Computed values

When willemite-II Si3N4 is calculated with non-SCC DFTB (tight binding), the unit cell volume is 266.3 Å³ and the number of atoms in the cell is 28.
We ran LDA on Sn5SSe4 [R-3m] and found that its unit cell volume (hexagonal axes) is 753.4 Å³, its number of formula units Z is 3 and its volume per atom is 25.11 Å³.
We ran r2SCAN on NaCoIO6 [P312] and found that its unit cell volume is 110.1 Å³ and its number of atoms in the cell is 9.
We ran r2SCAN+rVV10 on In4Rh3Ru [P4/mmm] and found that its unit cell volume (8 atoms) is 129.6 Å³.